crystal  space group  system  method  remark  full width at half maximum of the emission band at 300 K for hole capture at charge 0 [eV]
Y2ZnO4  C2/m  interstitial Zn  r²SCAN with HSE06 band edges  further charges may be stable  0.66